formula & symmetry & method & polycrystalline shear wave velocity [km s⁻¹] & θD from elastic constants [K] \\
\hline
Al₂InSb₂As & I4̄m2, tetragonal & PBEsol & 2.412 & 261.7 \\